Computed values

Calculations on interstitial La in La3SbS6 (space group Cmc21, No. 36) with r2SCAN+rVV10 with HSE06 band edges (remark: further charges may be stable) yield a relaxation energy (electron capture at charge +3) of 0.68 eV and an emission width at 300 K (electron capture at charge +3) of 0.45 eV. With DFT (r2SCAN), we obtain for cubic LiZnSb (remark: signs depend on the cell's orientation) a piezoelectric strain coefficient (d14) of 18.7 pC/N. With hybrid DFT (HSE06), we obtain for C15H18ClNO4S (space group P21, No. 4) a calculated band gap of 4.96 eV. With DFT (r2SCAN), we obtain for Ti3Pd2Si3 (space group Cmcm, No. 63) a unscreened plasma energy of free electrons of 2.74 eV, a least unscreened plasma energy over polarisations of 2.40 eV, a lowest plasmon of 18.35 eV, a sunlight absorbed by an opaque piece of 46 %, a daylight through a 10 nm film of 25 % and a width of hyperbolic range of 0.00 eV. With r2SCAN+rVV10, we obtain for CuGaTeSe (space group I212121, No. 24) a formation energy of -0.42 eV per atom. With DFT (r2SCAN), we obtain for RbTcF6 (space group R-3m, No. 166) an electron density of states mass of 15 m_e, an effective density of conduction states at 300 K of 1.4e+21 per cm³, a distance to the next conduction band of its spin of 4.00 eV, a distance to the conduction bottom of the other spin of 0.90 eV, a hole mass of 11 m_e and a hole density of states mass of 5.8 m_e. With hybrid DFT (HSE06), we obtain for the Cu 2p3/2 core level of Cu2CdSiS4 (space group Pmn21) a binding energy from the valence band top of 929.43 eV. With WC, we obtain for TiPdZn2 (space group Imm2, No. 44) a density of states within about 0.4 eV of the Fermi level of 0.496 states/eV per atom.